DFT results

Q: What does PBE+D3(BJ) give for TaMoS2Te2 (P-6m2)?
A: The unit cell volume (Z = 1) is 126.6 Å³.

Q: What does PBE give for TiCoNiAl (#99)?
A: The unit cell volume is 51.10 Å³ and the number of formula units Z is 1.

Q: What does MACE-MPA-0 (machine-learned potential) give for Co₂AgSn₄ (#166)?
A: The unit cell volume (hexagonal axes) is 420.8 Å³ and the number of formula units Z is 3.

Q: What does HSE06 give for ordered Cd₀.₄Zn₀.₆O (#8)?
A: The unit cell volume (20 atoms) is 269.5 Å³.

Q: What does r2SCAN give for BaGa₄ (#139)?
A: The unit cell volume (Z = 2) is 223.7 Å³.

Task: estimate the LDA result for In₃Sn₂ (#69).
Answer: unit cell volume 511.9 Å³ and number of formula units Z 4

Q: What does PET-OMAD-S (machine-learned potential) give for ZrCu2Zn (Fm-3m)?
A: The unit cell volume is 229.5 Å³ and the number of atoms in the cell is 16.

Q: What does r2SCAN give for Ru2P (Pnma)?
A: The unit cell volume is 157.6 Å³, the number of formula units Z is 4 and the volume per atom is 13.13 Å³.

Q: What does LDA give for B₃InN₂As₂ (#156)?
A: The unit cell volume (8 atoms) is 95.76 Å³ and the volume per atom is 11.97 Å³.

Task: estimate the MACE-MPA-0 (machine-learned potential) result for Ca2Sc2O5 (C2/m).
Answer: unit cell volume (18 atoms) 238.8 Å³

Q: What does r2SCAN+rVV10 give for Ge₂Bi₂Se₅ (#160)?
A: The unit cell volume (hexagonal axes, Z = 3) is 718.2 Å³.

Task: estimate the EAM (force field) result for hcp tantalum metal (#194) (remark: doubtful: it relaxed to a cell whose proportions differ from the given one's by over 8%).
Answer: unit cell volume (2 atoms) 35.49 Å³ and volume per atom 17.75 Å³